ZnCaBaP<sub>2</sub> in No. 36 by r2SCAN (remark: without LO-TO splitting) → highest zone-center phonon frequency 291 cm-1
PdNiSrO<sub>4</sub> in No. 74 by r2SCAN+U → mean Bader basin volume (Sr) 18.1 Å³, mean Bader basin volume (Ni) 10.1 Å³, mean Bader basin volume (Pd) 11.7 Å³, mean Bader basin volume (O) 12.8 Å³
GST124 in No. 160 by r2SCAN+rVV10 shifted to the HSE06 gap → calculated onset above band gap 0.06 eV, onset of direct absorption at 10 per μm 0.99 eV, direct absorption at 589 nm 100 per μm, efficiency of an ideal solar cell 0.5 μm thick by direct absorption 9.3 %
MnCrTiO6 in P42nm by r2SCAN+U → quadrupole coupling size (Cr) 31.6 MHz, highest NQR line (Cr) 15.9 MHz, field gradient Vzz (Ti) 1.80 ×10²¹ V/m², field gradient's asymmetry (Ti) 0.48, quadrupole coupling size (Ti) 10.8 MHz, highest NQR line (Ti) 2.25 MHz